lanthanum titanium germanide LaTiGe in I4/mmm
functional: r2SCAN meta-GGA
Js: 0.33 T
spin polarisation P(EF): 55 %

PtGeSe in Pca21
functional: r2SCAN meta-GGA
Fröhlich binding energy for holes: 4 meV
Fröhlich binding energy for electrons: 3 meV

ordered HfGeSe0.5S0.5 in P4mm
functional: N12
bulk modulus: 132 GPa

calcium silver antimonide CaAgSb in Pnma, electrons in the conduction band
functional: r2SCAN + spin-orbit coupling
remark: The undoped crystal's own electrons and holes change the coefficient by 10 μV/K or more up to 10¹⁹ per cm³ at 300 K, up to 10¹⁹ at 600 K and up to 10²⁰ at 900 K, and the second set's often at heavier doping and lower temperature too. Those values, of which some even have their sign reversed, hang on the gap, and on giving electrons and holes the same relaxation time. r2SCAN usually makes a gap too narrow. HSE06 gives these bands a gap of 0.33 eV
(PF/τ)_max (600 K): 29 ×10¹⁰ W/(m K² s)
(PF/τ)_max (900 K): 55 ×10¹⁰ W/(m K² s)

iron aluminum germanide Fe4AlGe in C2/m
functional: r2SCAN+rVV10
formation enthalpy: -0.1 eV/atom

CaLa4Y intermetallic in P4/mmm, (110) facet, 10.4 Å film
functional: r2SCAN+SOC
E_vac − EF: 2.8 eV

ordered Mg0.25Cd0.25Zn0.5S in P-42m, +1% biaxial strain in the (001) plane
functional: PBEsol+D3(BJ)
calculated minimum direct band gap: 2.045 eV

CaMg8Ag4 intermetallic in I4/mmm, (211) facet
functional: r2SCAN meta-GGA
surface energy γ: 0.9 J/m2

MgZr2Al3 in R-3m
functional: r2SCAN meta-GGA
Zr 4d PDOS at EF (states/eV/Zr atom): 1.10
Al 3p PDOS at EF (states/eV/Al atom): 0.092

calcium lanthanum copper germanide CaLaCuGe3 in Fmmm
functional: r2SCAN meta-GGA
bulk modulus: 73 GPa

KSO2Cl in P21
functional: r2SCAN meta-GGA
electric field gradient Vzz at K: 0.99 ×10²¹ V/m²
ηQ(K): 0.93
size of the K NMR quadrupolar coupling CQ: 1.45 MHz
highest-frequency K NQR line: 0.823 MHz
electric field gradient Vzz at S: -18.0 ×10²¹ V/m²
ηQ(S): 0.59

indium aluminum telluride InAlTe3 in Cc
functional: r2SCAN meta-GGA
volume: 35 A^3/atom

MgCrO4·5H2O in P-1
functional: r2SCAN+rVV10
remark: without LO-TO splitting
highest-frequency Γ mode without LO–TO splitting: 3666 cm-1

Ta5Mn4Fe intermetallic in P4/mmm
functional: r2SCAN meta-GGA
bulk modulus: 246 GPa

AlSiP in P3m1
functional: r2SCAN meta-GGA
specific heat at constant volume at 298 K: 0.705 J g⁻¹ K⁻¹

calcium silver zinc telluride Ca5Ag12ZnTe12 in P-31m
functional: HSEsol
formation enthalpy: -0.7 eV/atom

barium platinum oxide Ba2PtO4 in Cmmm
functional: SevenNet-l3i5 (machine-learned potential)
lowest optical phonon frequency at Γ (imaginary shown as negative): 66.79 cm-1

rhombohedral Ga2O3 (01-12)/cubic Cu3TaS4 (110) interface
functional: r2SCAN+rVV10
work of separation: 0.673 J/m2
closest atomic contact across the interface: 1.91 Å
interface dipole barrier: -0.983 eV

Cs2CdPb intermetallic in Cmcm
functional: HSE06+D3
formation enthalpy: -0.2 eV/atom

sodium manganese vanadium sulfide Na3MnV3S8 in R-3m
functional: r2SCAN meta-GGA
magnetic moment: 0.6 μB/atom

ScInSe2 in P63/mmc, +1% biaxial strain in the (0001) plane
functional: B1WC
volume: 25 A^3/atom

Li4Al3Si3O12Cl in P-43n, at 600 K
functional: r2SCAN meta-GGA
50% thermal conductivity accumulation frequency at 100 nm grain size: 72 cm-1
90% thermal conductivity accumulation frequency at 100 nm grain size: 240 cm-1

BaSeBr in Immm, -1.5% uniaxial strain along [010]
functional: HSE06 hybrid DFT
calculated VBM–CBM gap: 2.5 eV

BaZnTiSe4 in P4/nbm
functional: r2SCAN+rVV10 shifted to the HSE06 gap
long-wavelength index of refraction: 2.39
electronic dielectric constant: 5.73
index of refraction at 589 nm: 2.57
static electronic birefringence: 0.091
birefringence at a wavelength of 589 nm: 0.118
Abbe number: 9.4